| Crystal | Space group | Theory | Result |
|---|---|---|---|
| Mg5Au3 | P6_3/mcm | DFT (r2SCAN) | nearest neighbours (Mg–Au) 2.71 Å; nearest neighbours (Mg–Mg) 2.80 Å |
| PdNi2Al3 | P4/mmm | DFT (r2SCAN) | lattice constant a 2.911 Å; lattice constant c 8.903 Å; density 6.708 g/cm³; mean distance to the nearest neighbour 2.513 Å; shortest distance between two atoms 2.486 Å |